Simulation summary

At the DFT (PBE) level, Li2PdI6 (I4/mmm, no. 139) shows a conventional cell volume of 657.3 Å³ and a number of formula units Z of 2.